First-principles data

crystal & space group & case & theory & remark & result \\
\hline
Sc8CP3S4 & R-3m, No. 166 & - & DFT-r2SCAN & - & real dielectric function ε_1(633 nm) 7.8; dielectric loss factor ε″ at 633 nm wavelength 5.2 \\
NiHf2N2 & P-3m1, No. 164 & - & DFT-r2SCAN & - & heat of formation -1.0 eV/atom \\
crystalline Nb deposited on a-HfSiO4, interfacial oxygen 7 nm⁻² & - & - & r²SCAN with HSE06 band edges & a learned potential made the glass; doubtful & p-type Schottky barrier 4.473 eV \\
Mn3PSe8 & R-3m & at 300 K & r²SCAN+rVV10 & - & phonon frequency below which 50% of the heat is carried 51 cm-1; phonon frequency below which 90% of the heat is carried 111 cm-1 \\
ZrGeO4 & I41/amd & electrons & HSE06 + spin-orbit coupling & - & largest ratio of power factor to scattering time at 300 K with a thermopower of at least 100 μV/K in magnitude 3.4 ×10¹⁰ W/(m K² s) \\
Sr2AgCuO4 & P4/mmm, No. 123 & - & r²SCAN + spin-orbit coupling & The undoped crystal's own electrons and holes change the coefficient by 10 μV/K or more up to 10²¹ per cm³ at 300 K, up to 10²¹ at 600 K and up to 10²¹ at 900 K, and the second set's often at heavier doping and lower temperature too. Those values hang on the overlap, and on giving electrons and holes the same relaxation time. r2SCAN can close a real gap. HSE06 gives these bands no gap & intrinsic a-axis thermopower at 300 K 7 μV K⁻¹; intrinsic a-axis thermopower at 600 K 13 μV K⁻¹; intrinsic a-axis thermopower at 900 K 18 μV K⁻¹; Seebeck coefficient S_c of the undoped material at 300 K -4 μV K⁻¹; Seebeck coefficient S_c of the undoped material at 600 K -2 μV K⁻¹; Seebeck coefficient S_c of the undoped material at 900 K 2 μV K⁻¹ \\
ordered LaMg0.5Zn1.5In2 & P-4m2, No. 115 & - & DFT-r2SCAN & - & orbital-resolved DOS at E_F for La 5d (eV⁻¹ per La atom) 0.57; orbital-resolved DOS at E_F for La 4f (eV⁻¹ per La atom) 0.080; orbital-resolved DOS at E_F for Zn 3d (eV⁻¹ per Zn atom) 0.009; orbital-resolved DOS at E_F for In 5s (eV⁻¹ per In atom) 0.025; orbital-resolved DOS at E_F for In 5p (eV⁻¹ per In atom) 0.32 \\
HfVO4F & C2/m, No. 12 & - & r²SCAN + spin-orbit coupling & - & valence-band spin splitting 0.00 meV; linear-in-k valence-band spin-splitting parameter 0.00 eV Å; conduction-band spin splitting 0.00 meV; SOC-induced spin-splitting parameter α (conduction band) 0.00 eV Å \\
BaScAgSe3 & P21/m, No. 11 & -1.6% biaxial strain in the (001) plane & DFT-PBEsol & - & CBM effective mass 0.47 mₑ \\
La4PTe2S & P2/m, No. 10 & - & r²SCAN+rVV10 & - & shortest La–P distance 2.94 Å; shortest La–S distance 2.96 Å; shortest La–Te distance 3.26 Å \\
Sc2Ga3AlN6 & Cmmm, No. 65 & - & DFT-PBEsol & - & direction-averaged hole mass m_h (harmonic mean) 0.371 mₑ; G_Hill 145.3 GPa; isotropic Young's modulus in the Voigt–Reuss–Hill (VRH) scheme 357.0 GPa; VRH Poisson's ratio 0.229; polycrystalline longitudinal elastic wave velocity v_l 8.501 km/s \\
Na2Co(AsO4)(CO3) & P21/m & - & r²SCAN + spin-orbit coupling & - & r²SCAN bandgap including SOC 1.74 eV \\